Computed values

Q: What does PBEsol+DMFT at 600 K with a fixed double counting give for Ni5CoS8 in R-3m (double counting: fixed, bands: pbesol, kelvin: 600)?
A: The magnetic-ion share of the DMFT DOS at the gap edge where that share is smaller (0 if gapless or if a wide band sets the gap) is 0.00 % and the electronic heat capacity coefficient by DMFT is 17 mJ/(mol K²).

Task: estimate the r²SCAN+U result for FeHfSbO6 in P42nm.
Answer: C_V at 50 K 20.7 J/(mol K), C_V at 100 K 63.0 J/(mol K), C_V at 200 K 130.5 J/(mol K), C_V at 298 K 168.3 J/(mol K), C_V at 600 K 207.0 J/(mol K) and C_V at 1000 K 217.8 J/(mol K)

Task: estimate the r2SCAN meta-GGA result for 6H-perovskite Ba3YbRu2O9.
Answer: ΔE_hull 0.0 meV per atom, cohesive energy E_c 5.55 eV per atom, N(E_F) 0.11 per eV per atom, bare linear specific-heat coefficient γ_b 3.8 mJ/(mol K²) and volumetric mass density 7.16 g/cm3

Q: What does r2SCAN meta-GGA give for LaYO3 in P21/m?
A: The volume V at T = 300 K is 18.91 A^3/atom, the density at 300 K is 4.84 g/cm3, the static bulk modulus is 83 GPa, the B(0 K) is 80 GPa, the B(300 K) is 77 GPa and the heat capacity C_p at 300 K is 104.5 J/(mol K).

Task: estimate the r2SCAN meta-GGA result for CoPd9Au2 in P4/mmm.
Answer: ΔE_hull 9 meV per atom, cohesive energy E_c 4.08 eV per atom, N(E_F) 0.90 per eV per atom, bare linear specific-heat coefficient γ_b 25.4 mJ/(mol K²), volumetric mass density 12.9 g/cm3 and formation enthalpy with spin-orbit coupling -0.046 eV per atom

Q: What does r²SCAN+rVV10 give for ordered RuI2.5Cl0.5 in Amm2?
A: The ΔE_hull is 12 meV per atom, the cohesive energy E_c is 2.99 eV per atom, the N(E_F) is 0.13 per eV per atom, the bare linear specific-heat coefficient γ_b is 1.24 mJ/(mol K²), the volumetric mass density is 5.75 g/cm3 and the formation enthalpy with spin-orbit coupling is -0.241 eV per atom.

Q: What does PBEsol+DMFT give for the (001) facet of CoAgCu in C2/m (d_slab = 13.5 Å)?
A: The Sommerfeld parameter γ is 51.78 mJ/(mol K²).

Task: estimate the DFT (PBEsol) result for Sc2AsSe in P4/mmm.
Answer: entropy at 298.15 K 123.28 J/(mol K)